1. Ag3NbSe2S2 in Cmm2: r2SCAN+rVV10 max. phonon frequency 396 cm-1, highest longitudinal-optic mode frequency at the Brillouin zone centre 396 cm-1, mean vibrational frequency 165 cm-1, Debye temperature θ_D from the average phonon frequency 316 K, widest phononic band gap 88 cm-1, zero-point energy (ZPE) 30.6 meV atom⁻¹
2. IrSbP in P2_1/c: DFT (r2SCAN) max. phonon frequency 461 cm-1, mean vibrational frequency 226 cm-1, Debye temperature θ_D from the average phonon frequency 433 K, widest phononic band gap 75 cm-1, zero-point energy (ZPE) 41.9 meV atom⁻¹, heat capacity per unit mass at constant volume and 298 K 0.194 J/g·K